First-principles data

Task: estimate the SOGGA11 result for SbRuO3 (R3c, No. 161).
Answer: unit cell volume (hexagonal axes, Z = 6) 336.1 Å³

Q: What does HSE06+D3 give for LiOsWO6 (Pbcn, No. 60)?
A: The unit cell volume (Z = 4) is 380.2 Å³ and the volume per atom is 10.56 Å³.

Task: estimate the optB86b-vdW result for Ba2OTe (P4/nmm).
Answer: unit cell volume 251.9 Å³, number of formula units Z 2 and volume per atom 31.49 Å³

Task: estimate the r2SCAN result for CdMg2ZnS3Se (Cm, No. 8).
Answer: unit cell volume 372.4 Å³ and number of formula units Z 2

Task: estimate the PBEsol result for Mg2Pt (P6222, No. 180).
Answer: unit cell volume (Z = 6) 335.1 Å³

Task: estimate the PET-OMAD-S+D3(BJ) (machine-learned potential) result for MgZn2Se3 (P31m, No. 157).
Answer: unit cell volume 274.1 Å³, number of formula units Z 2 and volume per atom 22.84 Å³

Q: What does PBEsol give for MoRu3Al2 (P4/mmm, No. 123)?
A: The unit cell volume (6 atoms) is 81.60 Å³.

Task: estimate the HSE06 result for Be2Ru (P63/mmc).
Answer: unit cell volume (Z = 4) 111.9 Å³ and volume per atom 9.328 Å³

Q: What does GAM give for Sc2InY3N6 (P-3m1, No. 164)?
A: The unit cell volume (Z = 1) is 163.2 Å³.

Q: What does r2SCAN give for MnScN2 (I41/amd, No. 141)?
A: The unit cell volume is 332.2 Å³, the number of formula units Z is 8 and the volume per atom is 10.38 Å³.

Task: estimate the PBEsol result for Ti5BSn3 (P63/mcm, No. 193).
Answer: unit cell volume (Z = 2) 299.1 Å³

Task: estimate the r2SCAN result for In3Ga3N2P2As2 (P1).
Answer: unit cell volume 239.4 Å³ and number of formula units Z 1

Task: estimate the r2SCAN result for CaMgAgGa (F-43m, No. 216).
Answer: unit cell volume 338.7 Å³ and number of atoms in the cell 16

Q: What does PBE+D3(BJ) give for CdI2-type MgBr2?
A: The unit cell volume (3 atoms) is 78.90 Å³.

Task: estimate the r2SCAN result for Y6TaO12 (R-3).
Answer: unit cell volume (hexagonal axes) 771.2 Å³, number of formula units Z 3 and volume per atom 13.53 Å³

Task: estimate the rVV10 result for C26H18Se2 (P-1) (remark: doubtful: the cell isn't fully relaxed).
Answer: unit cell volume (92 atoms) 959.0 Å³ and volume per atom 10.42 Å³